Computed values

With r2SCAN, we obtain for InZr4GeC2 (P-6m2) a 11 component of the elastic stiffness tensor in Voigt notation of 264 GPa, a 12 component of the elastic stiffness tensor in Voigt notation of 77.1 GPa, a 13 component of the elastic stiffness tensor in Voigt notation of 77.4 GPa, a 33 component of the elastic stiffness tensor in Voigt notation of 249 GPa and a 44 component of the elastic stiffness tensor in Voigt notation of 90.1 GPa.
With r2SCAN with HSE06's shift, we obtain for amorphous Ge29Si28Te43 (remark: a learned potential made the glass) a n(1550 nm) of 3.904.
Calculations on the (201) surface of Nb2FeB2 (P4/mbm) (ending in B over Nb) with r2SCAN yield a perpendicular relaxation of the outermost boron atoms away from the slab's central plane of -0.09 Å.
With r2SCAN, we obtain for LuLi3As2 (P-3m1) an As quadrupolar coupling constant CQ (absolute value) of 4.32 MHz and an As NQR frequency ν_NQR (highest line) of 2.16 MHz.
With r2SCAN+rVV10, we obtain for barium tritelluride (Pmma) a real part of the relative permittivity at 633 nm of -0.67 and an imaginary part of the dielectric function at 633 nm of 8.4.
Calculations on colquiriite-type lithium strontium hexafluoroaluminate with r2SCAN+rVV10 yield a magnetic moment per atom of 0.00 μB/atom.
With r2SCAN+rVV10 with HSE06 band edges, we obtain for Fm-3m NaBr(100) on Pmn21 AgCd2GaS4(100) a hole barrier from NaBr into AgCd2GaS4 of -1.34 eV and an electron barrier from AgCd2GaS4 into NaBr of 1.77 eV.
With r2SCAN+rVV10, we obtain for BaSiAs2 (I-42d) (300 K) a κL along a of 2.1 W/m·K, a b-axis lattice thermal conductivity of 2.1 W/m·K and a κ_lat (c axis) of 1.1 W/m·K.
Calculations on Sb-121 Moessbauer spectrometry of GaPd4La2Sb3 (P-4m2) with r2SCAN yield a mean IS (vs. InSb) of 1.64 mm/s.
Calculations on Ba4O3 (P-43m) with r2SCAN+rVV10 and r2SCAN (remark: signs depend on the cell's orientation) yield a piezo coefficient d14 of -7.1 pC/N.
With MS1, we obtain for Ru2HfGe (Fm-3m) (remark: doubtful: it includes the strain energy of another functional's geometry) a formation energy of -0.76 eV per atom.
Calculations on Cu3O2F2 (P2_1/c) (300 K) with r2SCAN yield a lattice heat conductivity of 3.9 W/m·K, an isotopically pure lattice thermal conductivity of 3.9 W/m·K, a polycrystalline lattice thermal conductivity (100 nm grain size) of 2.8 W/m·K, a lattice thermal diffusivity of 1.3 mm²/s, a volumetric heat capacity at constant volume of 3.00 MJ/(m³ K) and a heat-capacity-weighted anharmonic linewidth (% of frequency) of 3.5.
With r2SCAN, we obtain for Pt3Ru2 (R-3m) a mean Bader effective charge QB of Ru of 0.17 e and a mean Bader effective charge QB of Pt of -0.11 e.
With RPA@PBEsol, we obtain for NiRh2Sb (I4/mmm) (remark: doubtful: it includes the strain energy of another functional's geometry) a formation energy of -0.28 eV per atom.
With rev-vdW-DF2, we obtain for V4S5Se2Te (P3m1) a V/N of 18.7 A^3/atom.
With r2SCAN, we obtain for MgBa6Si2 (Immm) a V/N of 44.7 A^3/atom.